Computed values

monoclinic ZnMoS4 in P2/c by PBEsol -> mean radius of the first coordination shell around the sulfur site 2.363 Å